Tl2SiSe3 in P-1 by r2SCAN with spin–orbit coupling => intrinsic charge-carrier density (n_i, 900 K) 7.4e+15 per cm³
Ag5BiF8 in I-4m2 by r2SCAN with spin–orbit coupling (remark: The holes are so heavy that they may hop rather than move in bands, which the calculation assumes) => intrinsic charge-carrier density (n_i, 900 K) 1.1e+16 per cm³